Simulation summary

| crystal | symmetry | theory | threshold energy for direct absorption of 1 per micrometer [eV] | computed energy difference ΔE (absorption onset minus band gap) [eV] | threshold energy for direct absorption of 10 per micrometer [eV] | 589 nm absorption coefficient due to k-conserving transitions [per μm] | ideal solar cell efficiency for a 0.5 μm thick absorber with direct absorption only [%] |
|---|---|---|---|---|---|---|---|
| LiCr3O8 | C2/m, No. 12 | r²SCAN+U shifted to the HSE06 gap | 3.25 | 0.10 | 3.36 | 0.00 | 2.5 |
| Ba2Nb2O7 | Cmc21 | r²SCAN shifted to the HSE06 gap | 4.79 | 0.54 | 4.93 | 0.00 | 0.0 |
| AlI2Cl | Cm, No. 8 | r²SCAN+rVV10 shifted to the HSE06 gap | 4.25 | 0.83 | 5.00 | 0.00 | 0.5 |
| CaPaO2N | I4/mcm | r²SCAN shifted to the HSE06 gap | 4.41 | 1.03 | 5.35 | 0.00 | 0.1 |
| InO(OH) | Pmn21 | r²SCAN shifted to the HSE06 gap | 3.65 | 0.12 | 4.84 | 0.00 | 0.7 |
| C3H7O5P | P2_1/c, No. 14 | r²SCAN+rVV10 shifted to the HSE06 gap | 7.65 | 0.74 | 8.35 | 0.00 | 0.0 |
| C4H5N5O2 | P2_1/c, No. 14 | r²SCAN+rVV10 shifted to the HSE06 gap | 5.25 | 0.04 | 5.31 | 0.00 | 0.0 |
| Tutton's salt Rb2Ni(SO4)2·6H2O | - | r²SCAN+U shifted to the HSE06 gap | 6.63 | 0.29 | 8.99 | 0.00 | 0.0 |
| Nb3Sb(PO4)6 | R3, No. 146 | r²SCAN shifted to the HSE06 gap | 2.82 | 0.05 | 3.43 | 0.00 | 5.8 |
| BaReO4Cl | Pmn2_1, No. 31 | r²SCAN shifted to the HSE06 gap | 4.96 | 0.19 | 5.28 | 0.00 | 0.0 |
| SrCaMnTiO6 | P2_1, No. 4 | r²SCAN+U shifted to the HSE06 gap | 3.19 | 0.28 | 3.46 | 0.00 | 2.9 |
| Na2AgF4 | P2_1/c, No. 14 | r²SCAN shifted to the HSE06 gap | 3.13 | 0.07 | 5.19 | 0.00 | 0.5 |